DFT results

Ba<sub>2</sub>MgCd<sub>3</sub>As<sub>4</sub> (#115), carriers: both | HSE06 hybrid DFT | effective mass m* of electrons along the axis of smallest mass from the HSE06 hybrid functional 0.23 m0 | maximum eigenvalue of the electron effective mass tensor at the HSE06 level 1.69 m0 | assured electron density-of-states effective mass (HSE06) 0.39 m0 | HSE06 Fermi surface complexity factor for electrons 1.4 | assured electron complexity factor (HSE06) 1.4 | smallest HSE06 direct gap between the first and second conduction bands near the band edge 0.05 eV